First-principles data

When Sr2GaNbO6 (space group I4/m) is calculated with DFT (r2SCAN), the cell volume V (Z = 2) is 245.2 Å³.

We ran r²SCAN+D3(BJ) on C<sub>2</sub>H<sub>3</sub>AgClN (space group P2<sub>1</sub>/m) and found that its cell volume V is 211.1 Å³ and its number of atoms in the cell is 16.

We ran DFT (r2SCAN) on Al<sub>33</sub>Co<sub>14</sub>Ti<sub>12</sub> (space group R3m) and found that its cell volume V (hexagonal axes, Z = 3) is 2441 Å³ and its volume per atom is 13.79 Å³.

We ran DFT-PBE on AgCu<sub>3</sub>O<sub>2</sub> (space group R-3m) and found that its cell volume V (hexagonal axes, 18 atoms) is 265.4 Å³ and its volume per atom is 14.74 Å³.

We ran MACE-MPA-0 (machine-learned potential) on Co<sub>3</sub>Ga (space group Fm-3m) and found that its cell volume V (Z = 4) is 185.9 Å³ and its volume per atom is 11.62 Å³.

When AgAl (space group R-3m) is calculated with PET-MAD-S 1.6 (machine-learned potential), the cell volume V (hexagonal axes) is 98.92 Å³ and the number of formula units Z is 3.

When Mo<sub>2</sub>W (space group I4/mmm) is calculated with DFT-PBEsol, the cell volume V (Z = 2) is 92.70 Å³.

We ran PET-OMAD-S (machine-learned potential) on hcp Sc (space group P63/mmc) and found that its cell volume V is 47.26 Å³ and its number of atoms in the cell is 2.

We ran DFT-PBEsol on Ge<sub>2</sub>Pt<sub>2</sub>Zn (space group P-3m1) and found that its cell volume V is 83.02 Å³, its number of formula units Z is 1 and its volume per atom is 16.60 Å³.

We ran DFT-PBE on NiAs-type CrSb and found that its cell volume V is 81.41 Å³ and its number of formula units Z is 2.

When Mg2Si3O8 (space group C2/m) is calculated with hybrid DFT (HSE06), the cell volume V (Z = 2) is 233.8 Å³.

We ran DFT-PBEsol on pyrite-type S<sub>2</sub>Zn and found that its cell volume V (Z = 4) is 204.5 Å³ and its volume per atom is 17.05 Å³.

When CrF<sub>4</sub>Rb<sub>2</sub> (space group P4/mmm) is calculated with r²SCAN+U, the cell volume V is 147.5 Å³, the number of atoms in the cell is 7 and the volume per atom is 21.07 Å³.

When InSb (space group P4/nmm) is calculated with DFT (r2SCAN), the cell volume V is 119.9 Å³ and the number of formula units Z is 2.

We ran DFT (r2SCAN) on FeSe<sub>2</sub>Tl (space group C2/m) (remark: not the ground state; doubtful) and found that its cell volume V is 392.3 Å³, its number of formula units Z is 4 and its volume per atom is 24.52 Å³.

We ran r²SCAN+U on I<sub>6</sub>KPu<sub>2</sub> (space group P-31m) and found that its cell volume V (Z = 1) is 436.6 Å³ and its volume per atom is 48.51 Å³.

When ordered In<sub>0.4</sub>Al<sub>0.6</sub>N (space group P2<sub>1</sub>) is calculated with DFT (r2SCAN), the cell volume V (20 atoms) is 244.6 Å³.

When NiPdSi<sub>2</sub> (space group Pmc2<sub>1</sub>) is calculated with r²SCAN+SOC, the cell volume V is 106.5 Å³ and the number of formula units Z is 2.

When tetragonal CoLa<sub>2</sub>O<sub>4</sub> (space group I4/mmm) is calculated with r²SCAN+U, the cell volume V is 191.8 Å³ and the number of atoms in the cell is 14.

We ran DFT (r2SCAN) on O<sub>4</sub>SrW (space group I4<sub>1</sub>/amd) and found that its cell volume V (Z = 4) is 405.7 Å³ and its volume per atom is 16.90 Å³.

When CoGe<sub>2</sub>Sm (space group Cmcm) is calculated with DFT (r2SCAN), the cell volume V is 288.0 Å³, the number of atoms in the cell is 16 and the volume per atom is 18.00 Å³.

We ran BEEF-vdW on F<sub>2</sub>O<sub>3</sub>Te<sub>2</sub> (space group P-1) and found that its cell volume V is 229.6 Å³, its number of formula units Z is 2 and its volume per atom is 16.40 Å³.

When ilmenite-type LiNbO<sub>3</sub> (space group R-3) is calculated with SevenNet-l3i5 (machine-learned potential), the cell volume V (hexagonal axes, Z = 6) is 350.5 Å³.

We ran SG4 on AgAlTi<sub>2</sub> (space group P4/mmm) and found that its cell volume V is 64.06 Å³ and its number of atoms in the cell is 4.